First-principles data

Compound & Symmetry & Theory & Electron effective mass m* [m_e] \\
\hline
sodium hydrogen cyanamide (NaCN2H) & No. 57 & DFT-r2SCAN & 0.71 \\